Compound & Space group & Method & Result \\
\hline
Re$_{3}$Si$_{4}$ & I4/mmm & rSCAN & density of states within about 0.2 eV of the Fermi energy 0.389 states/eV per atom \\
AgBr$_{4}$GeNa & Imma & r²SCAN+rVV10 & V/N 28.9 A^3/atom \\